Simulation summary

At the r2SCAN level, HfTbNa3O5 in P2/c shows a volume of the unit cell (Z = 4) of 521.6 Å³.